Calculated properties

DFT-PBEsol gives CaNbIr2Al (space group F222) a unit cell volume (Z = 4) of 378.9 Å³.
r2SCAN+rVV10 gives Sr5As2P6 (space group C2/m) a unit cell volume (Z = 2) of 681.2 Å³.
r2SCAN+D4 predicts that AsOCl (space group P2_12_12_1) has a unit cell volume (Z = 4) of 268.6 Å³.
DFT (LDA) gives ZrGeO4 (space group Cmmm) a unit cell volume (Z = 2) of 129.8 Å³.